DFT results

Pb5SnTe6 in No. 12, +2.25% biaxial strain in the (100) plane
functional: r²SCAN
lowest zone-centre optic mode frequency (negative when imaginary): -42.64 cm⁻¹